With HSE06 + SOC, we obtain for electrons as charge carriers in AlGaSe3 (Cc) a thermopower S with 1e+18 carriers/cm³ at room temperature of -415 μV K⁻¹, a thermopower S with 1e+19 carriers/cm³ at room temperature of -231 μV K⁻¹, a thermopower S with 1e+20 carriers/cm³ at room temperature of -89 μV K⁻¹ and a thermopower S with 1e+21 carriers/cm³ at room temperature of -25 μV K⁻¹. Calculations on electrons as charge carriers in Mo2O11V2 (R-3m) with HSE06 + SOC yield a thermopower S with 1e+18 carriers/cm³ at room temperature of -519 μV K⁻¹, a thermopower S with 1e+19 carriers/cm³ at room temperature of -326 μV K⁻¹, a thermopower S with 1e+20 carriers/cm³ at room temperature of -159 μV K⁻¹ and a thermopower S with 1e+21 carriers/cm³ at room temperature of -76 μV K⁻¹. With HSE06 + SOC, we obtain for electrons as charge carriers in F8Ge2Zr (C2/m) a thermopower S with 1e+18 carriers/cm³ at room temperature of -689 μV K⁻¹, a thermopower S with 1e+19 carriers/cm³ at room temperature of -491 μV K⁻¹, a thermopower S with 1e+20 carriers/cm³ at room temperature of -293 μV K⁻¹ and a thermopower S with 1e+21 carriers/cm³ at room temperature of -102 μV K⁻¹. Calculations on holes in Ba2Ca2BiAsO (I4mm) with HSE06 + SOC yield a thermopower S with 1e+18 carriers/cm³ at room temperature of 370 μV K⁻¹, a thermopower S with 1e+19 carriers/cm³ at room temperature of 188 μV K⁻¹ and a thermopower S with 1e+20 carriers/cm³ at room temperature of 53 μV K⁻¹. Calculations on electrons in Ba4Bi2O (I4/mmm) with r²SCAN + SOC (remark: The undoped crystal's own electrons and holes change the coefficient by 10 μV/K or more up to 10¹⁸ per cm³ at 600 K and up to 10¹⁹ at 900 K, and the second set's often at heavier doping and lower temperature too. Those values hang on the gap, and on giving electrons and holes the same relaxation time. r2SCAN usually makes a gap too narrow. HSE06 gives these bands a gap of 0.48 eV) yield a thermopower S with 1e+18 carriers/cm³ at room temperature of -306 μV K⁻¹, a thermopower S with 1e+19 carriers/cm³ at room temperature of -134 μV K⁻¹ and a thermopower S with 1e+20 carriers/cm³ at room temperature of -42 μV K⁻¹. With r²SCAN + SOC, we obtain for p-type transport in BiInS2 (C2/m) (remark: The undoped crystal's own electrons and holes change the coefficient by 10 μV/K or more up to 10²⁰ per cm³ at 300 K, up to 10²⁰ at 600 K and up to 10²⁰ at 900 K, and the second set's often at heavier doping and lower temperature too. Those values hang on the overlap, and on giving electrons and holes the same relaxation time. r2SCAN can close a real gap. HSE06 gives these bands no gap) a thermopower S with 1e+18 carriers/cm³ at room temperature of 15 μV K⁻¹, a thermopower S with 1e+19 carriers/cm³ at room temperature of 16 μV K⁻¹, a thermopower S with 1e+20 carriers/cm³ at room temperature of 18 μV K⁻¹ and a thermopower S with 1e+21 carriers/cm³ at room temperature of 8 μV K⁻¹. Calculations on electrons as charge carriers in CsS2Sb (P21/c) with r²SCAN + SOC yield a thermopower S with 1e+18 carriers/cm³ at room temperature of -551 μV K⁻¹, a thermopower S with 1e+19 carriers/cm³ at room temperature of -353 μV K⁻¹, a thermopower S with 1e+20 carriers/cm³ at room temperature of -161 μV K⁻¹ and a thermopower S with 1e+21 carriers/cm³ at room temperature of -13 μV K⁻¹. Calculations on electrons as charge carriers in BiF7Ge (P21) with r²SCAN + SOC yield a thermopower S with 1e+18 carriers/cm³ at room temperature of -518 μV K⁻¹, a thermopower S with 1e+19 carriers/cm³ at room temperature of -323 μV K⁻¹, a thermopower S with 1e+20 carriers/cm³ at room temperature of -148 μV K⁻¹ and a thermopower S with 1e+21 carriers/cm³ at room temperature of -63 μV K⁻¹. With HSE06 + SOC, we obtain for electrons as charge carriers in Bi2O6Sr (P-31m) a thermopower S with 1e+18 carriers/cm³ at room temperature of -382 μV K⁻¹, a thermopower S with 1e+19 carriers/cm³ at room temperature of -193 μV K⁻¹ and a thermopower S with 1e+20 carriers/cm³ at room temperature of -59 μV K⁻¹. With HSE06 + SOC, we obtain for electrons in BaSrAuN (Cmcm) a thermopower S with 1e+18 carriers/cm³ at room temperature of -75 μV K⁻¹, a thermopower S with 1e+19 carriers/cm³ at room temperature of -247 μV K⁻¹ and a thermopower S with 1e+20 carriers/cm³ at room temperature of -107 μV K⁻¹. With HSE06 + SOC, we obtain for p-type transport in AgBrHgS (Pmma) a thermopower S with 1e+18 carriers/cm³ at room temperature of 693 μV K⁻¹, a thermopower S with 1e+19 carriers/cm³ at room temperature of 495 μV K⁻¹, a thermopower S with 1e+20 carriers/cm³ at room temperature of 302 μV K⁻¹ and a thermopower S with 1e+21 carriers/cm³ at room temperature of 124 μV K⁻¹. With r²SCAN + SOC, we obtain for electrons as charge carriers in Cu2Se3Zr (C2/m) (remark: The undoped crystal's own electrons and holes change the coefficient by 10 μV/K or more up to 10¹⁸ per cm³ at 600 K and up to 10¹⁹ at 900 K, and the second set's often at heavier doping and lower temperature too. Those values hang on the gap, and on giving electrons and holes the same relaxation time. r2SCAN usually makes a gap too narrow) a thermopower S with 1e+18 carriers/cm³ at room temperature of -510 μV K⁻¹, a thermopower S with 1e+19 carriers/cm³ at room temperature of -314 μV K⁻¹, a thermopower S with 1e+20 carriers/cm³ at room temperature of -140 μV K⁻¹ and a thermopower S with 1e+21 carriers/cm³ at room temperature of -17 μV K⁻¹.